* Ag16MgBe7Ge8S32 (space group I-4): r²SCANh formation energy -0.57 eV/atom
* Rb₃Sm₃ZrSe₈ (space group #166): r²SCAN+rVV10 formation energy -1.93 eV/atom
* Ti₃AlC₂ MAX phase: r2SCAN meta-GGA formation energy -0.88 eV/atom
* Sr₂Au₂Sn (space group #15): r2SCAN meta-GGA formation energy -0.80 eV/atom